DFT results

With r²SCAN, we obtain for Ti3ZnIn (C2/m) a worst-axis resistivity scaling figure of merit ρ0 × λ of 63.2 ×10⁻¹⁶ Ω m².

With r²SCAN, we obtain for AgTaS3 (Cmcm) a density of states at the Fermi energy including spin-orbit interaction of 0.011 per eV per atom.

With HISS, we obtain for Hf5Mn4Cu (P4/mmm) (remark: doubtful: it relaxed to a cell whose proportions differ from the given one's by over 8%) a theoretical E_gap of 0.00 eV.

Calculations on ordered SnS0.4Se0.6 (I4/mmm) with PET-MAD-S 1.6 (machine-learned potential) yield an E_f of -0.41 eV atom⁻¹.

Calculations on TiVN2 (I41/amd) (j: 0.3, double counting: fixed, bands: pbesol, kelvin: 600) with PBEsol+DMFT at 600 K with J = 0.3 eV and a fixed double counting yield a spectral weight on magnetic ions normalised to the total at the poorer edge of the DMFT energy gap, assigned 0 if there is no gap or a broad band sets it of 0.00 %.

Calculations on BaYAgTe3 (Cmcm) with r2SCAN+rVV10 yield an E_f of -1.49 eV atom⁻¹.

Calculations on the (11-20) surface of PtCu2 (P-3m1) (5.3 Å film) with r²SCAN yield a workfunction of 4.72 eV.

Calculations on Ba6Bi3Sb (P21/c) with r2SCAN+rVV10 yield a theoretical E_gap of 0.87 eV.

With r2SCAN+rVV10, we obtain for Y4IrNi3 (I4/mmm) (remark: doubtful: it includes the strain energy of another functional's geometry) an E_f of -0.48 eV atom⁻¹.

With r2SCAN+rVV10, we obtain for Mg2Ga2Te5 (P-3m1) (remark: without LO-TO splitting) an ω_max(Γ) of 272 cm⁻¹.

With r²SCAN, we obtain for La2ZrS5 (Pnma) a phonon frequency ω of the mode with the highest Raman intensity of 325 cm⁻¹, an area percentage of the strongest Raman peak of 13, a scattering efficiency of the strongest Raman line of 380 ×10⁻⁹ per cm per sr, a total Raman scattering efficiency of 2800 ×10⁻⁹ per cm per sr and an average high-frequency dielectric constant ε∞ of 8.19.

Calculations on Pd3Tl2SeS (R3m) with HSE06 yield an incompressibility of 56 GPa.